Crystal  Space group  Theory  Result
tetragonal La₂Pd₉Bi  P4/mmm, No. 123  DFT-r2SCAN  G-modulus 45.2 GPa; elastic modulus 121 GPa; Poisson coefficient 0.34; mass per unit volume 11 g/cm³; B 125 GPa; universal anisotropy index A^U 0.08
monoclinic Mg₂Cu₂Zn  C2/c, No. 15  DFT-r2SCAN  CIELAB lightness L* 91; CIELAB a* (+ red, − green) 0.00; b* 4; chroma (C*ab) 4